Computed values

formula	space group	system	theory	surface energy per unit area [J/m²]
hexagonal Sr3InO (strontium indium oxide)	#194	(11-20) surface, 10.9 Å thick film	GGA-PBEsol	0.7